According to r2SCAN meta-GGA, scandium indium aluminum nitride (ScIn2AlN4) in R3m has a unit cell volume (hexagonal axes, 24 atoms) of 270.4 Å³ and a volume per atom of 11.27 Å³. According to DFT (PBEsol), barium strontium tantalum oxide (Ba3SrTa2O9) in P-3m1 has a unit cell volume of 231.3 Å³, a number of formula units Z of 1 and a volume per atom of 15.42 Å³. At the rVV10 level, I-Cu2WS4 shows a unit cell volume (14 atoms) of 302.8 Å³ and a volume per atom of 21.63 Å³. At the MACE-MPA-0 (machine-learned potential) level, barium lead arsenide (Ba2PbAs2) in Cmc21 shows a volume of the conventional unit cell (Z = 4) of 702.6 Å³. According to r2SCAN+rVV10, Mg4Te3Se in P-4m2 has a cell volume of 251.1 Å³, a number of formula units Z of 1 and a volume per atom of 31.39 Å³. According to DFT (PBEsol), Heusler Co2MnSi in Fm-3m has a volume of the unit cell of 171.9 Å³ and a number of atoms in the cell of 16. According to r2SCAN+U, strontium iron osmium oxide (SrFeOsO6) in P312 has a unit cell volume of 123.8 Å³, a number of atoms in the cell of 9 and a volume per atom of 13.76 Å³. At the revPBE level, bcc Ta shows a cell volume (2 atoms) of 37.04 Å³ and a volume per atom of 18.52 Å³.